{"formula": "HfPd3 on diamond(001)", "xc": "r2SCAN with HSE06 band edges", "remark": "this method failed its lab check", "Ec − EF at the interface [eV]": 4.34, "EF − Ev at the interface [eV]": 0.96}
{"formula": "trigonal In2Mg2SeS4", "sg": "P-3m1, #164", "xc": "r2SCAN+rVV10", "lattice thermal conductivity κa at room temperature from r2SCAN BTE calculations [W m⁻¹ K⁻¹]": 9.04, "κ_lat,b (300 K, BTE, r2SCAN) [W m⁻¹ K⁻¹]": 9.04, "c-axis lattice thermal conductivity at room temperature from the Boltzmann transport equation with r2SCAN [W m⁻¹ K⁻¹]": 1.59, "thermal-conductivity-weighted median phonon mean free path at room temperature from r2SCAN BTE calculations [nm]": 41.9, "Tr(κL)/3 of the isotopically pure material at room temperature (BTE, r2SCAN functional) [W m⁻¹ K⁻¹]": 6.62, "τ_4ph⁻¹/τ_tot⁻¹ for heat-carrying modes (r2SCAN-BTE, T = 300 K) [%]": 10.4}